Pt2Pd3Mn (space group #65)
functional: DFT (r2SCAN)
magnetic moment per formula unit: 0.00 μB

MnYCsCl6 (space group #163)
functional: DFT (r2SCAN)
remark: another spin order may be lower
magnetic moment per formula unit: 5.00 μB

AlLuO3 (space group #161)
functional: DFT (r2SCAN)
magnetic moment per formula unit: 0.00 μB

IrEuGe3 (space group #107)
functional: rev-vdW-DF2
remark: in its own antiferromagnetic order
magnetic moment per formula unit: 0.00 μB